{"compound": "Mg2Sc6N", "space_group": "Fm-3m, cubic", "method": "DFT-HSE06", "unit cell volume [Å³]": 762.8, "number of atoms in the cell": 36, "volume per atom [Å³]": 21.19}
{"compound": "MgZnSe2", "space_group": "Pmc21", "method": "DFT-PBEsol", "unit cell volume [Å³]": 194.0, "number of formula units Z": 2}
{"compound": "Ni3Si", "space_group": "Pm-3m", "method": "PET-MAD-S 1.6 (machine-learned potential)", "unit cell volume [Å³]": 41.61, "number of formula units Z": 1}
{"compound": "Ru2ZrGe", "space_group": "Fm-3m, cubic", "method": "DFT-PBE", "unit cell volume [Å³]": 247.8, "number of atoms in the cell": 16}
{"compound": "Na2MnP5O15", "space_group": "P21/m, monoclinic", "method": "r²SCAN+U", "unit cell volume [Å³]": 599.8, "number of formula units Z": 2}
{"compound": "Bi6Ti3RuO18", "space_group": "P1, triclinic", "method": "DFT-r2SCAN", "unit cell volume [Å³]": 362.9, "number of atoms in the cell": 28}
{"compound": "Ti2VC3", "space_group": "I4/mmm, tetragonal", "method": "DFT-PBEsol", "unit cell volume (Z = 2) [Å³]": 113.9}
{"compound": "Cu2Al5", "space_group": "P63/mmc", "method": "EAM (force field)", "remark": "doubtful: it relaxed to a cell whose proportions differ from the given one's by over 8%", "unit cell volume [Å³]": 447.6, "number of formula units Z": 4, "volume per atom [Å³]": 15.98}
{"compound": "KNO2", "space_group": "Imm2, orthorhombic", "method": "DFT-r2SCAN", "unit cell volume (8 atoms) [Å³]": 146.5}
{"compound": "La6(B3O9)(BO3)3", "space_group": "Pm, monoclinic", "method": "DFT-r2SCAN", "unit cell volume (Z = 1) [Å³]": 392.1}
{"compound": "Cs2PtTe2", "space_group": "Immm, orthorhombic", "method": "r²SCAN+rVV10", "unit cell volume (Z = 2) [Å³]": 374.6}
{"compound": "wurtzite InN", "method": "TPSS", "unit cell volume (Z = 2) [Å³]": 63.99, "volume per atom [Å³]": 16.00}